First-principles data

With DFT-LDA, we obtain for AgSiF6 (P-1) (remark: doubtful: it relaxed to a cell whose proportions differ from the given one's by over 8%) a volume of the unit cell of 86.21 Å³ and a number of formula units Z of 1.
With r2SCAN+rVV10, we obtain for BaTaO3 (Pm-3m) a volume of the unit cell (Z = 1) of 67.95 Å³ and a volume per atom of 13.59 Å³.